{"formula": "Sn(SeO3)2", "sg": "Pa-3", "xc": "r2SCAN", "strongest infrared line [cm-1]": 726, "strongest infrared line's intensity [km/mol]": 3562, "total infrared intensity [km/mol]": 5848, "highest polar longitudinal frequency [cm-1]": 867}